Calculated properties

La2CuGe (lanthanum copper germanide) (P21/m, #11) / DFT (r2SCAN) / nearest neighbours (Cu–Ge): 2.60 Å / nearest neighbours (La–Cu): 3.11 Å
TaW3Mo4 (Pmmm) / PET-OMat-S (machine-learned potential) / lowest optical phonon at the zone centre (negative if imaginary): 98.11 cm⁻¹